Calculated properties

At the DFT-r2SCAN level, TlTbW2O8 in C2/c shows a cell volume of 642.7 Å³ and a number of formula units Z of 4.